Calculated properties

formula	symmetry	functional	computed minimum direct band gap with spin-orbit coupling [eV]
HgLaKSe₃	Cmcm	r2SCAN+rVV10	1.54
Na₄OIBr	I4mm	r²SCAN	2.82